rhombohedral NiPt3Al4 (space group R3, #146)
functional: DFT-r2SCAN
bulk modulus: 194 GPa

ZrWB3 (space group Cmcm)
functional: DFT-r2SCAN
bulk modulus: 289 GPa

cubic Sr2H3F (space group Pn-3m, #224)
functional: DFT-PBEsol
bulk modulus: 46 GPa

orthorhombic Fe8Si2B3 (space group Pmmn, #59)
functional: DFT-r2SCAN
bulk modulus: 206 GPa